formula; symmetry; functional; electronic density of states at the Fermi level N(EF) [per eV per atom]
Ti6Sn2Sb; P-62m; r²SCAN; 0.47